Computed values

- YGeSi in Cmcm: rev-vdW-DF2 cell volume 247.3 Å³, number of formula units Z 4, volume per atom 20.61 Å³